Simulation summary

Cs2PdC2 [P-3m1] was studied in PET-MAD-S 1.6 (machine-learned potential), where its volume of the unit cell equals 146.8 Å³ and its number of atoms in the cell equals 5.